We ran GGA-PBEsol on Mg$_4$PtCu(1 0 0) surface in I422, No. 97 (12.8 Å film) and found that its electron work function is 3.41 eV.

We ran r2SCAN meta-GGA on Sc$_3$RhGa$_2$(1 1 0) surface in P4/mmm, No. 123 (9.3 Å film) and found that its electron work function is 3.91 eV.

When Sr$_3$Ga$_4$(1 0 0) surface in Immm, No. 71 (4.3 Å film) is calculated with HSE06 hybrid DFT, the electron work function is 2.51 eV.

We ran r2SCAN meta-GGA on CoNi$_5$(1 0 0) surface in P4/mmm, No. 123 (outermost layer 3 Ni, subsurface CoNi$_2$) and found that its electron work function is 4.35 eV.

We ran r2SCAN meta-GGA on Nd$_2$CdGe$_2$(1 1 0) surface in P4/mbm, No. 127 (outermost layer half a plane of Cd, subsurface Nd) and found that its electron work function is 3.54 eV.

When ordered ZnSn$_{0.5}$Si$_{0.5}$P$_2$(1 0 1) surface in I$\bar{4}$, No. 82 (outermost layer P, subsurface Zn) is calculated with r2SCAN meta-GGA, the electron work function is 5.33 eV.

We ran r2SCAN meta-GGA on the (101) surface of Fe3Co4Ga in P4/mmm (ending in half a plane of Co over FeGa, 2 Co and 2 Fe) and found that its electron work function is 4.21 eV.

When Ca$_3$IrIn$_3$Sn$_2$(11$\bar{2}$0) surface in P$\bar{6}$2m, No. 189 (outermost layer 2 In, subsurface IrSn$_2$) is calculated with r2SCAN meta-GGA, the electron work function is 4.36 eV.

When PdSn$_2$(0 0 1) surface in I4$_1$/acd, No. 142 (outermost layer Pd, subsurface 2 Sn) is calculated with r2SCAN meta-GGA, the electron work function is 4.18 eV.

When the (001) surface of Pd4Se in P-421c (ending in half a plane of Se over 2 Pd) is calculated with r2SCAN meta-GGA, the electron work function is 4.94 eV.

We ran HSE06 hybrid DFT on neutral V$_{\mathrm{P}}$ in a sheet of AsP (32-atom cell) (remark: doubtful: a missing or small moment may come from starting with too little spin, or none) and found that its electron work function is 5.43 eV.

When Ca$_4$Ga$_2$Al(10$\bar{1}$1) surface in R$\bar{3}$m, No. 166 (8.7 Å film) is calculated with GGA-PBEsol, the electron work function is 2.87 eV.

When Mn$_2$CoSn(0 1 1) surface in Imm2, No. 44 (outermost layer half a plane of Mn, subsurface Sn) is calculated with r2SCAN meta-GGA, the electron work function is 4.14 eV.

When the (001) surface of Tl5As in C2/m is calculated with r2SCAN meta-GGA, the electron work function is 3.60 eV.

When Ag$_2$SnTe$_3$(1 0 1) surface in Imm2, No. 44 (outermost layer 2 Ag, subsurface Sn) is calculated with r2SCAN+rVV10, the electron work function is 4.72 eV.

When Mg$_4$In$_3$Ga$_2$(1 0 0) surface in C2/m, No. 12 (9.2 Å film) is calculated with GGA-PBEsol, the electron work function is 3.98 eV.